Task: estimate the TASK result for MgHgTe2 (space group Pmn2_1, #31).
Answer: theoretical electronic band gap 1.44 eV

Q: What does r2SCAN meta-GGA give for ZrIr4Ga3 (space group P4/mmm, #123)?
A: The interband imaginary permittivity ε″ at 3 eV is 19 and the interband imaginary permittivity ε″ at 5 eV is 11.

Q: What does r2SCAN meta-GGA give for the (001) surface of CaIn3Bi2 (space group C2/c) (17.9 Å film) (remark: doubtful: the cells may differ in a second way, such as a distortion that only some of them made, so their differences needn't come from the stated change)?
A: The average DOS within approximately ±0.2 eV of the Fermi level is 0.419 states/eV per atom.

Q: What does DFT (PBEsol) give for the (20-1) surface of HfMoO4 (space group C2/m)?
A: The specific surface energy is 0.94 J/m2.

Q: What does HSE06 hybrid DFT give for BiAsS3 (space group Pnma, #62)?
A: The ε_inf is 10.1, the RI is 3.18, the n_max − n_min is 0.053, the below-gap reflectance is 0.272 and the electronic polarizability is 22.3 Å³ per formula unit.

Task: estimate the r2SCAN meta-GGA result for the (02-21) surface plane of Cs6MgTl6Sn6 (space group R-3, #148).
Answer: specific surface energy 0.20 J/m2

Q: What does r2SCAN meta-GGA give for garnet-type calcium scandium germanate?
A: The Ge–O nearest-neighbor distance is 1.76 Å, the Sc–O nearest-neighbor distance is 2.10 Å and the Ca–O nearest-neighbor distance is 2.42 Å.

Q: What does r2SCAN+rVV10 give for BaGa2Se4 (space group I422, #97) (300 K)?
A: The median v_g of heat-carrying phonons along the direction of lowest κ is 1.2 km s⁻¹ and the median phonon lifetime (heat-carrying modes, minimum-κ direction) is 15 ps.

Task: estimate the r2SCAN meta-GGA result for the (10-11) surface of Sr2Rh3Zn (space group R-3m).
Answer: specific surface energy 1.02 J/m2

Q: What does r2SCAN+rVV10 give for Ba2ZnSnN (space group P21/m)?
A: The Zn–N nearest-neighbor distance is 1.91 Å, the Zn–Sn nearest-neighbor distance is 2.67 Å and the Ba–N nearest-neighbor distance is 2.69 Å.

Q: What does r2SCAN meta-GGA give for La2Pd9Ga (space group Cmmm)?
A: The ΔH_f is -0.72 eV/atom.

Q: What does r2SCAN meta-GGA give for Sc4MgRh2Ga (space group R-3m, #166)?
A: The density of states at the Fermi level is 0.54 per eV per atom.